DFT results

compound, space group, functional, result
Cs₂LiHg₃F₁₂, R3̄, r2SCAN shifted to the HSE06 gap, RI at 589 nm (polarization ⊥ c) 1.77; refractive index for 589 nm light polarised parallel to the c-axis 2.01
Cs₂ZrAs₂O₆, P3̄m1, r2SCAN shifted to the HSE06 gap, RI at 589 nm (polarization ⊥ c) 1.94; refractive index for 589 nm light polarised parallel to the c-axis 1.84
CsNaPH, P3m1, r2SCAN+rVV10 shifted to the HSE06 gap, RI at 589 nm (polarization ⊥ c) 2.43; refractive index for 589 nm light polarised parallel to the c-axis 2.20
Li₂B₃O₄F₃, P2₁2₁2₁, r2SCAN shifted to the HSE06 gap, index of refraction along a at a wavelength of 589 nm 1.40; refractive index nb at 589 nm 1.44; refractive index for 589 nm light polarised parallel to the c-axis 1.44